According to PBE, LiMnSeTe (Cm) has a total magnetic moment of 0.00 μB per formula unit. At the r2SCAN+rVV10 level, MgCu2GeSe4 (No. 7) shows a total magnetic moment of 0.00 μB per formula unit. According to r2SCAN+U, FeS2O6 (iron(II) dithionate) (No. 2) has a total magnetic moment of 0.00 μB per formula unit. At the rev-vdW-DF2 level, Ca2CN2I2 (No. 12) shows a total magnetic moment of 0.00 μB per formula unit.